First-principles data

Formula & Symmetry & Case & Method & Result \\
\hline
Al5 W2 & P4/mbm & - & DFT (r2SCAN) & resistivity times mean free path along worst axis 24.5 ×10⁻¹⁶ Ω m² \\
SrLa5Se6 & C2/m & - & r²SCAN+rVV10 & mean Bader basin volume (Sr) 18.6 Å³; mean Bader basin volume (La) 23.7 Å³; mean Bader basin volume (Se) 33.9 Å³ \\
C1 Hf1 Sc2 Sn1 & P4/mmm & - & PET-OMAD-S (machine-learned potential) & energy of formation -0.77 eV per atom \\
N2 Na1 Nb1 & R-3m & - & r²SCAN, harmonic & lowest optical phonon at Γ (negative if imaginary) by r2SCAN -140 cm⁻¹; highest phonon at Γ without the LO shift by r2SCAN 661 cm⁻¹; lowest phonon among the waves that double the cell (negative if imaginary) by r2SCAN -155 cm⁻¹; most imaginary phonon (negative, or 0 if there is none) by r2SCAN -155 cm⁻¹; top of the phonon spectrum by r2SCAN 691 cm⁻¹ \\
Bi2 Mg1 O6 Pt1 & P2₁/c & - & DFT (r2SCAN) & hole mass (at 7° from [10−1]) 0.77 m_e; hole mass (at 27° from the normal to the bc plane) 2.5 m_e; hole mass (along b) 4.6 m_e \\
K2MgGeTe4 & I-42m & - & hybrid DFT (HSE06) & calculated band gap 1.34 eV \\
SrPtCd & Pnma & (210) surface & DFT (r2SCAN) & surface energy 0.73 J/m² \\
La1 Mg3 Y2 & P4/mmm & - & DFT (r2SCAN) & states at the Fermi level 1.27 per eV per atom \\